Calculated properties

When manganese sulfide (Mn3S14) (P-1, triclinic) is calculated with PBE, the computed band gap is 0.00 eV.